K2PuSnBr8 (space group P2/m) by r2SCAN+rVV10 shifted to the HSE06 gap → direct absorption at 589 nm 1.9 per μm, efficiency of an ideal solar cell 0.5 μm thick by direct absorption 0.1 %
Mg<sub>8</sub>Sn<sub>3</sub>Si (space group Pm-3m) by r2SCAN shifted to the HSE06 gap → direct absorption at 589 nm 5.7 per μm, efficiency of an ideal solar cell 0.5 μm thick by direct absorption 2.8 %